First-principles data

At the DFT-r2SCAN level, Fe2Ni9Zn [P4/mmm] shows a colour CIELAB (L*) of 87, a colour CIELAB (a*) of -1, a colour CIELAB (b*) of 3 and a colour CIELAB (C*) of 4.
According to DFT-r2SCAN, monoclinic AuSi [C2/m, #12] has a plasma frequency of 4.58 eV, a rms Fermi velocity of 9.69 ×10⁵ m/s, a resistivity times mean free path of 25.2 ×10⁻¹⁶ Ω m², a lowest plasma frequency of 3.18 eV, a highest plasma frequency of 5.81 eV and a resistivity times mean free path along best axis of 16.1 ×10⁻¹⁶ Ω m².